crystal & symmetry & theory & result \\
\hline
Al$_{2}$Pd$_{2}$La & I4/mmm & r²SCAN & E$_{hull}$ 21 meV/atom; cohesive energy of the solid 4.73 eV per atom; D(E$_{F}$) 0.70 per eV per atom; unrenormalized Sommerfeld coefficient γ$_{0}$ 8.30 mJ/(mol K²); crystal density 6.79 g/cc \\
U$_{2}$CeO$_{6}$ & Immm & r²SCAN+U & E$_{hull}$ 13 meV/atom; D(E$_{F}$) 0.24 per eV per atom; unrenormalized Sommerfeld coefficient γ$_{0}$ 5.22 mJ/(mol K²); crystal density 9.66 g/cc; electronic density of states N(E$_{F}$) with SO coupling 0.34 per eV per atom \\